Hf₂Si/Si(111), with segregated Ge; r2SCAN with HSE06 band edges (remark: this method failed its lab check); Φ_Bn: 0.51 eV; Φ_Bp: 0.61 eV
HfSi₃CGe₃ (space group No. 160); HSE06; ΔH_f: 0.02 eV atom⁻¹